DFT results

crystal & symmetry & functional & result \\
\hline
C15H13NO3 & P-1 & r2SCAN+rVV10 & principal component of the electric field gradient at the nitrogen site -3.15 ×10²¹ V/m²; N-site field-gradient asymmetry parameter 0.05; magnitude of e²qQ/h at the N site 1.56 MHz; highest pure quadrupole resonance frequency of nitrogen 1.19 MHz \\
orthorhombic Al$_{3}$Au$_{4}$Y$_{2}$ & Cmce, No. 64 & r²SCAN & principal component of the electric field gradient at the yttrium site 3.53 ×10²¹ V/m²; Y-site field-gradient asymmetry parameter 0.62 \\
LaPd10Cu2 & Fmmm & r²SCAN & principal component of the electric field gradient at the copper site 1.84 ×10²¹ V/m²; Cu-site field-gradient asymmetry parameter 0.23; magnitude of e²qQ/h at the Cu site 9.79 MHz; highest pure quadrupole resonance frequency of copper 4.94 MHz \\
hexagonal Ag$_{3}$Y$_{3}$Ge$_{2}$Si & P-62m, No. 189 & r²SCAN & principal component of the electric field gradient at the yttrium site 3.09 ×10²¹ V/m²; Y-site field-gradient asymmetry parameter 0.55; principal component of the electric field gradient at the silver site 0.42 ×10²¹ V/m²; Ag-site field-gradient asymmetry parameter 0.54; principal component of the electric field gradient at the germanium site -7.78 ×10²¹ V/m²; Ge-site field-gradient asymmetry parameter 0.00 \\
triclinic FeTe$_{6}$O$_{13}$ & P-1, No. 2 & r2SCAN+U & principal component of the electric field gradient at the iron site -17.8 ×10²¹ V/m²; Fe-site field-gradient asymmetry parameter 0.93 \\
trigonal Pd$_{3}$NiTl$_{2}$Se$_{6}$ & P-3m1, No. 164 & r²SCAN & principal component of the electric field gradient at the thallium site -15.6 ×10²¹ V/m²; Tl-site field-gradient asymmetry parameter 0.00; principal component of the electric field gradient at the nickel site 0.39 ×10²¹ V/m²; Ni-site field-gradient asymmetry parameter 0.00; magnitude of e²qQ/h at the Ni site 1.53 MHz; highest pure quadrupole resonance frequency of nickel 0.767 MHz \\
monoclinic Bi$_{2}$CuSe$_{4}$O$_{12}$ & P2$_{1}$/c, No. 14 & r2SCAN+U & principal component of the electric field gradient at the bismuth site -13.2 ×10²¹ V/m²; Bi-site field-gradient asymmetry parameter 0.45; magnitude of e²qQ/h at the Bi site 134 MHz; highest pure quadrupole resonance frequency of bismuth 22.0 MHz; principal component of the electric field gradient at the copper site -9.21 ×10²¹ V/m²; Cu-site field-gradient asymmetry parameter 0.10 \\
monoclinic MnYSrSe$_{4}$ & P2$_{1}$/m, No. 11 & r2SCAN+rVV10 & principal component of the electric field gradient at the strontium site 2.05 ×10²¹ V/m²; Sr-site field-gradient asymmetry parameter 0.45; magnitude of e²qQ/h at the Sr site 15.1 MHz; highest pure quadrupole resonance frequency of strontium 2.48 MHz; principal component of the electric field gradient at the yttrium site 5.02 ×10²¹ V/m²; Y-site field-gradient asymmetry parameter 0.44 \\